formula & symmetry & system & method & lowest q = 0 optical phonon frequency ν$_{opt}$ (minus sign if imaginary) [1/cm] \\
\hline
SnFe$_{4}$Y$_{2}$Si$_{3}$ & Amm2 & - & PET-OMat-S (machine-learned potential) & 83.23 \\
PtRh$_{4}$ & I4/m & - & GGA-PBEsol & 157.2 \\
ZnHg$_{3}$S$_{4}$ & I-42m & - & DFT-LDA & 29.50 \\
RuLuLiH$_{6}$ & F-43m & - & PET-OMAD-S (machine-learned potential) & 137.4 \\
Zn$_{3}$Mg$_{2}$SSe$_{4}$ & R3m & -1.6% equibiaxial strain in (10-10) & PET-OMat-S (machine-learned potential) & 33.92 \\
Ba3Zn6Al3SiGe2 & C2 & - & PET-OMat-S (machine-learned potential) & 62.33 \\
AlGeTe3 & P-31m & - & r²SCAN+rVV10 & 61.49 \\
CaSrF2 & R-3m & - & r²SCAN & 93.09 \\